Calculated properties

crystal  space group  theory  smallest principal electron effective mass [m_0]  electron effective mass along the heaviest direction [m_0]  electron density-of-states effective mass [m_0]  effective conduction band density of states (300 K) [cm^-3]  effective mass of holes [m_0]  m$_h$* in the lightest direction [m_0]
monoclinic Ag$_2$HgSnTeSe$_3$  Cm  HSE06 with spin–orbit coupling  0.065  0.074  0.053  3.1e+17  0.36  0.15